First-principles data

tetragonal YNiIrSi₂ (I4̄m2) by r²SCAN => EFG V_zz (Si) -1.62 ×10²¹ V/m²
VHSeS (R3m) by r²SCAN+rVV10 => EFG V_zz (V) -1.75 ×10²¹ V/m², (V_xx − V_yy)/V_zz at the V site 0.00, modulus of the vanadium nuclear quadrupole coupling e²Qq/h 2.20 MHz, max. NQR freq. (V) 0.471 MHz, EFG V_zz (H) -0.75 ×10²¹ V/m², (V_xx − V_yy)/V_zz at the H site 0.00
tetragonal Cs₂CrI₄ (I4/mmm) by r²SCAN+U+rVV10 => EFG V_zz (Cs) -0.40 ×10²¹ V/m², (V_xx − V_yy)/V_zz at the Cs site 0.00, modulus of the cesium nuclear quadrupole coupling e²Qq/h 0.033 MHz, max. NQR freq. (Cs) 0.007 MHz, EFG V_zz (Cr) 2.42 ×10²¹ V/m², (V_xx − V_yy)/V_zz at the Cr site 0.00
YNi3Be2 (P6/mmm) by r²SCAN => EFG V_zz (Y) 6.73 ×10²¹ V/m², (V_xx − V_yy)/V_zz at the Y site 0.00, EFG V_zz (Ni) -3.72 ×10²¹ V/m², (V_xx − V_yy)/V_zz at the Ni site 0.54, modulus of the nickel nuclear quadrupole coupling e²Qq/h 14.6 MHz, max. NQR freq. (Ni) 7.64 MHz
orthorhombic Ni₃Rh₂Cu (Fddd) by r²SCAN => EFG V_zz (Rh) 1.25 ×10²¹ V/m², (V_xx − V_yy)/V_zz at the Rh site 0.97, EFG V_zz (Cu) 0.68 ×10²¹ V/m², (V_xx − V_yy)/V_zz at the Cu site 0.80, modulus of the copper nuclear quadrupole coupling e²Qq/h 3.64 MHz, max. NQR freq. (Cu) 2.01 MHz
monoclinic KAg(NO₃)₄ (P2₁/c) by r²SCAN => EFG V_zz (K) 1.21 ×10²¹ V/m², (V_xx − V_yy)/V_zz at the K site 0.88, modulus of the potassium nuclear quadrupole coupling e²Qq/h 1.76 MHz, max. NQR freq. (K) 0.987 MHz, EFG V_zz (Ag) -7.18 ×10²¹ V/m², (V_xx − V_yy)/V_zz at the Ag site 0.10
monoclinic Fr₂RaI₄ (C2/m) by r²SCAN+rVV10 => EFG V_zz (Fr) 5.75 ×10²¹ V/m², (V_xx − V_yy)/V_zz at the Fr site 0.15, EFG V_zz (Ra) 12.3 ×10²¹ V/m², (V_xx − V_yy)/V_zz at the Ra site 0.02
tetragonal Li₂Ca₂Ta₃O₁₀ (I4/mmm) by r²SCAN => EFG V_zz (Li) 0.25 ×10²¹ V/m², (V_xx − V_yy)/V_zz at the Li site 0.00, modulus of the lithium nuclear quadrupole coupling e²Qq/h 0.237 MHz, max. NQR freq. (Li) 0.119 MHz, EFG V_zz (Ca) 0.48 ×10²¹ V/m², (V_xx − V_yy)/V_zz at the Ca site 0.00
orthorhombic MgNi₆Al₅ (Immm) by r²SCAN => EFG V_zz (Mg) -0.07 ×10²¹ V/m², (V_xx − V_yy)/V_zz at the Mg site 0.67, modulus of the magnesium nuclear quadrupole coupling e²Qq/h 0.344 MHz, max. NQR freq. (Mg) 0.096 MHz
rhombohedral K₃Y₃TiSe₈ (R3̄m) by r²SCAN+rVV10 => EFG V_zz (K) -1.82 ×10²¹ V/m², (V_xx − V_yy)/V_zz at the K site 0.07, modulus of the potassium nuclear quadrupole coupling e²Qq/h 2.66 MHz, max. NQR freq. (K) 1.33 MHz, EFG V_zz (Y) 2.20 ×10²¹ V/m², (V_xx − V_yy)/V_zz at the Y site 0.23
rhombohedral Mg₂UMoO₆ (R3) by r²SCAN+U => EFG V_zz (Mo) 0.53 ×10²¹ V/m², (V_xx − V_yy)/V_zz at the Mo site 0.00, modulus of the molybdenum nuclear quadrupole coupling e²Qq/h 0.282 MHz, max. NQR freq. (Mo) 0.085 MHz
hexagonal Sc₃ZnGa₃Ge₂ (P6̄2m) by r²SCAN => EFG V_zz (Ge) -8.72 ×10²¹ V/m², (V_xx − V_yy)/V_zz at the Ge site 0.00, modulus of the germanium nuclear quadrupole coupling e²Qq/h 41.3 MHz, max. NQR freq. (Ge) 6.89 MHz
monoclinic CsLiSnTe₂ (C2/m) by r²SCAN+rVV10 => EFG V_zz (Cs) -6.85 ×10²¹ V/m², (V_xx − V_yy)/V_zz at the Cs site 0.35, modulus of the cesium nuclear quadrupole coupling e²Qq/h 0.568 MHz, max. NQR freq. (Cs) 0.120 MHz, EFG V_zz (Li) -0.031 ×10²¹ V/m², (V_xx − V_yy)/V_zz at the Li site 0.77
rhombohedral RaThSb₂ (R3̄m) by r²SCAN+rVV10 => EFG V_zz (Ra) -10.5 ×10²¹ V/m², (V_xx − V_yy)/V_zz at the Ra site 0.00, EFG V_zz (Th) 2.59 ×10²¹ V/m², (V_xx − V_yy)/V_zz at the Th site 0.00, modulus of the thorium nuclear quadrupole coupling e²Qq/h 195 MHz, max. NQR freq. (Th) 58.4 MHz
orthorhombic Y₃BiSe₆ (Cmc2₁) by r²SCAN+rVV10 => EFG V_zz (Bi) -7.59 ×10²¹ V/m², (V_xx − V_yy)/V_zz at the Bi site 0.36, modulus of the bismuth nuclear quadrupole coupling e²Qq/h 77.5 MHz, max. NQR freq. (Bi) 12.8 MHz
trigonal Sr₂LaTe₃ (P3̄m1) by r²SCAN+rVV10 => EFG V_zz (Sr) -0.28 ×10²¹ V/m², (V_xx − V_yy)/V_zz at the Sr site 0.00, modulus of the strontium nuclear quadrupole coupling e²Qq/h 2.09 MHz, max. NQR freq. (Sr) 0.348 MHz, EFG V_zz (La) -0.22 ×10²¹ V/m², (V_xx − V_yy)/V_zz at the La site 0.00
tetragonal SrLa₂SnN (P4/mmm) by r²SCAN+rVV10 => EFG V_zz (Sr) -12.1 ×10²¹ V/m², (V_xx − V_yy)/V_zz at the Sr site 0.00, modulus of the strontium nuclear quadrupole coupling e²Qq/h 89.2 MHz, max. NQR freq. (Sr) 14.9 MHz, EFG V_zz (La) -30.2 ×10²¹ V/m², (V_xx − V_yy)/V_zz at the La site 0.00
monoclinic Hf₄Mn₃Rh (P2/m) by r²SCAN => EFG V_zz (Rh) -1.66 ×10²¹ V/m², (V_xx − V_yy)/V_zz at the Rh site 0.01
monoclinic RbUBS₄ (P2₁/m) by r²SCAN => EFG V_zz (Rb) 3.63 ×10²¹ V/m², (V_xx − V_yy)/V_zz at the Rb site 0.31, modulus of the rubidium nuclear quadrupole coupling e²Qq/h 11.7 MHz, max. NQR freq. (Rb) 5.96 MHz, EFG V_zz (B) 0.24 ×10²¹ V/m², (V_xx − V_yy)/V_zz at the B site 0.29
La3Mg (I4/mmm) by r²SCAN => EFG V_zz (Mg) 0.08 ×10²¹ V/m², (V_xx − V_yy)/V_zz at the Mg site 0.00, modulus of the magnesium nuclear quadrupole coupling e²Qq/h 0.402 MHz, max. NQR freq. (Mg) 0.121 MHz
orthorhombic Ba₂Au₂In (Cmmm) by r²SCAN => EFG V_zz (Ba) 5.52 ×10²¹ V/m², (V_xx − V_yy)/V_zz at the Ba site 0.48, modulus of the barium nuclear quadrupole coupling e²Qq/h 31.5 MHz, max. NQR freq. (Ba) 16.3 MHz, EFG V_zz (In) -4.54 ×10²¹ V/m², (V_xx − V_yy)/V_zz at the In site 0.98
cubic La₃Rh₄Sn₄ (I4̄3m) by r²SCAN => EFG V_zz (Sn) -20.5 ×10²¹ V/m², (V_xx − V_yy)/V_zz at the Sn site 0.00
orthorhombic BaBe₂(BO₃)₂ (Fddd) by r²SCAN => EFG V_zz (Ba) 7.21 ×10²¹ V/m², (V_xx − V_yy)/V_zz at the Ba site 0.65, modulus of the barium nuclear quadrupole coupling e²Qq/h 41.2 MHz, max. NQR freq. (Ba) 22.0 MHz, EFG V_zz (Be) 0.25 ×10²¹ V/m², (V_xx − V_yy)/V_zz at the Be site 0.62
monoclinic Cs₂RbLaBr₆ (P2₁/c) by r²SCAN+rVV10 => EFG V_zz (Cs) -2.76 ×10²¹ V/m², (V_xx − V_yy)/V_zz at the Cs site 0.43, modulus of the cesium nuclear quadrupole coupling e²Qq/h 0.229 MHz, max. NQR freq. (Cs) 0.048 MHz, EFG V_zz (Rb) 1.62 ×10²¹ V/m², (V_xx − V_yy)/V_zz at the Rb site 0.11